First-principles data

PbOHAt (Pnma, orthorhombic) by r²SCAN → H-site V<sub>zz</sub> 4.27 ×10²¹ V/m², electric field gradient asymmetry η at the hydrogen nucleus 0.00, size of the H NMR quadrupolar coupling C<sub>Q</sub> 0.295 MHz, highest ν<sub>NQR</sub>(H) 0.222 MHz, At-site V<sub>zz</sub> 17.1 ×10²¹ V/m², electric field gradient asymmetry η at the astatine nucleus 0.18
Zn<sub>6</sub>AuPd (C2/m, monoclinic) by r²SCAN → Pd-site V<sub>zz</sub> -2.81 ×10²¹ V/m², electric field gradient asymmetry η at the palladium nucleus 0.60, size of the Pd NMR quadrupolar coupling C<sub>Q</sub> 44.8 MHz, highest ν<sub>NQR</sub>(Pd) 12.7 MHz